Simulation summary

Q: What does r²SCAN give for YNiSi3 (space group Cmmm)?
A: The modulus of elasticity in shear is 94 GPa and the Young's modulus is 227 GPa.

Task: estimate the r2SCAN+rVV10 result for CsBaBi (space group P-62m).
Answer: modulus of elasticity in shear 9 GPa and Young's modulus 23 GPa